DFT results

Formula & Symmetry & Theory & Result \\
\hline
BaPd3Rh4O12 & Im-3 & r2SCAN & Ba 5d PDOS at EF (states/eV/Ba atom) 0.051; Pd 4d PDOS at EF (states/eV/Pd atom) 0.77; Rh 4d PDOS at EF (states/eV/Rh atom) 0.71; O 2p PDOS at EF (states/eV/O atom) 0.37 \\
Ni5GeSe2 & I4/mmm & r2SCAN+rVV10 & Ni 3d PDOS at EF (states/eV/Ni atom) 0.50; Ge 4s PDOS at EF (states/eV/Ge atom) 0.007; Ge 4p PDOS at EF (states/eV/Ge atom) 0.14; Se 4p PDOS at EF (states/eV/Se atom) 0.36 \\